Simulation summary

When Hf₄Sb₃AsBi₄ (I4mm, #107) is calculated with PBEsol, the bulk modulus is 88 GPa.

We ran r2SCAN on La3Pt3InGaSn (Pm) (-1.5% biaxial strain in the (100) plane) and found that its lattice constant a is 7.614 Å, its lattice constant b is 4.126 Å, its lattice constant c is 7.480 Å, its density is 10.53 g/cm³, its mean distance to the nearest neighbour is 2.866 Å and its shortest distance from In to its first shell of neighbours is 2.855 Å.

When Ti4Fe3Co2 (P-3m1) is calculated with r2SCAN, the plasma frequency is 3.42 eV, the rms Fermi velocity is 3.82 ×10⁵ m/s, the resistivity times mean free path is 16.8 ×10⁻¹⁶ Ω m², the lowest plasma frequency is 3.12 eV, the highest plasma frequency is 3.57 eV and the resistivity times mean free path along best axis is 15.7 ×10⁻¹⁶ Ω m².

When calcium gallium silicide (CaGa₂Si₂) (P3̄m1, #164) is calculated with r2SCAN, the width of hyperbolic range is 0.09 eV and the mean interband ε2 from 800 to 2500 nm is 5.0.

When holes in lanthanum platinum oxide (La₂Pt₂O₇) (Fd3̄m, #227) is calculated with HSE06 + spin-orbit coupling (remark: The holes are so heavy that they may hop rather than move in bands, which the calculation assumes), the highest power factor over relaxation time (300 K) is 9.7 ×10¹⁰ W/(m K² s), the highest power factor over relaxation time (600 K) is 15 ×10¹⁰ W/(m K² s) and the highest power factor over relaxation time (900 K) is 18 ×10¹⁰ W/(m K² s).

We ran the study of doping limits (r2SCAN, against HSE06's band edges) on magnesium zinc beryllium telluride (Mg₂ZnBeTe₄) (I4̄, #82) and found that its p-type doping limit above the valence-band top is -0.17 eV and its n-type doping limit below the conduction-band bottom is 0.85 eV.

We ran r2SCAN on LiCeSn₂ intermetallic (Cmcm, #63) and found that its formation energy is -0.64 eV/atom.

We ran r2SCAN+rVV10 on a-In₂O₃-Ga₂O₃ (molar ratio 66:34) (remark: a learned potential made the glass) and found that its electronic dielectric constant is 4.22 and its static dielectric constant is 16.4.

We ran r2SCAN on the (001) face of barium manganese germanide (BaMnGe) (P4/nmm, #129) (Ba termination above Ge) and found that its surface energy is 0.20 J/m2.

When Ir(001) on Ga2O3(010) (β-gallia structure) is calculated with r2SCAN+rVV10 with HSE06 band edges, the electron barrier is 1.05 eV. In experiments on Ir on Ga2O3 (β), the Schottky barrier for electrons is 1.29 eV (n-type, e-beam evaporated contact, ideality factor 1.45, I-V).

When Ni5PdBr12 (C2/m) is calculated with r2SCAN+U+rVV10, the energy above hull is 12 meV/atom and the density is 5.23 g/cm³.

When FeOF (I41/a) is calculated with HSE06, the calculated least direct gap is 3.74 eV.

We ran r2SCAN+U on barium gallium plutonium oxide (Ba₃GaPu₂O₉) (P3, #143) and found that its electrons per atom (filled shells, Ba 5p) is 5.9, its band centre from the valence band top (filled shells, Ba 5p) is -11.77 eV, its electrons per atom (filled shells, Ga 4s) is 0.6, its band centre from the valence band top (filled shells, Ga 4s) is -6.04 eV, its electrons per atom (filled shells, Ga 4p) is 0.8 and its band centre from the valence band top (filled shells, Ga 4p) is -3.96 eV.

We ran PET-MAD-S 1.6 (machine-learned potential) on NiSn (P63/mmc) (+1.5% uniaxial strain along [0001]) (remark: without LO-TO splitting) and found that its highest zone-center phonon is 246 cm-1.

When palladium substituting for zirconium in t-ZrO₂ is calculated with DD-RSH-CAM, the zero phonon line (electron capture at charge -1) is 3.80 eV, the relaxation energy (electron capture at charge -1) is 1.69 eV, the mean phonon energy (electron capture at charge -1) is 49 meV, the classical barrier to nonradiative capture (electron capture at charge -1) is 0.66 eV, the emission peak if radiative (electron capture at charge -1) is 2.11 eV and the emission width at 300 K (electron capture at charge -1) is 0.79 eV.

When iron pyrite (FeS₂) is calculated with r2SCAN + spin-orbit coupling (remark: The undoped crystal's own electrons and holes change the coefficient by 10 μV/K or more up to 10¹⁸ per cm³ at 600 K and up to 10²⁰ at 900 K, and the second set's often at heavier doping and lower temperature too. Those values, of which some even have their sign reversed, hang on the gap, and on giving electrons and holes the same relaxation time. r2SCAN usually makes a gap too narrow; The holes are so heavy that they may hop rather than move in bands, which the calculation assumes), the undoped conductivity over relaxation time (600 K) is 0.0038 ×10¹⁸ per Ω m s and the undoped conductivity over relaxation time (900 K) is 0.11 ×10¹⁸ per Ω m s.

We ran r2SCAN on Sr₅CaMg₆ intermetallic (Immm, #71) and found that its elastic constant (C44) is 21.5 GPa, its elastic constant (C55) is 5.5 GPa and its elastic constant (C66) is 21.3 GPa.

When sarcopside Fe₃(PO₄)₂ is calculated with r2SCAN+U, the Curie Weiss temperature is -46 K.

We ran r2SCAN on SrAu₅Al₃ intermetallic (Cmcm, #63) and found that its states at the Fermi level is 0.34 per eV per atom.

When Ge3Si13 (P1) is calculated with r2SCAN, the strongest Raman line is 504 cm-1, the strongest Raman line percent of area is 17, the strongest Raman line efficiency is 1400 ×10⁻⁹ per cm per sr, the total Raman efficiency is 8300 ×10⁻⁹ per cm per sr and the mean electronic permittivity is 12.21.

We ran r2SCAN on platinum tin telluride (Pt₆SnTe) (I4mm, #107) and found that its volume is 17.6 Å³/atom.

We ran SOGGA on ZrGa₂ intermetallic (P6/mmm, #191) ([0001]–[112̄0] shear strain: +1.5%) (remark: doubtful) and found that its mean Fermi velocity is 4.957 10⁵ m/s.

When TlGeTaO5 (Pna21) (temperature: 300, mass of: Tl, mass: 39.0) is calculated with Boltzmann equation in r2SCAN, with Tl's mass set to 39, the mean width of the phonons, as a share of their frequency, at 300 K by the Boltzmann equation in r2SCAN, with one element's mass changed is 4.52 %, the share of the lattice thermal conductivity that is tunnelling between modes at 300 K by the Boltzmann equation in r2SCAN, with one element's mass changed is 54.18 %, the share of the heat-carrying phonons' scattering that is by four-phonon collisions at 300 K by the Boltzmann equation in r2SCAN, with one element's mass changed is 18.5 % and the free path beyond which half of the heat is carried at 300 K by the Boltzmann equation in r2SCAN, with one element's mass changed is 10.7 nm.

We ran DD-RSH-CAM on Ba₃Dy₂P₄S₁₆ (Pbcn, #60) (using the r²SCAN-relaxed structure) (remark: 4f levels left out) and found that its calculated band gap is 4.12 eV.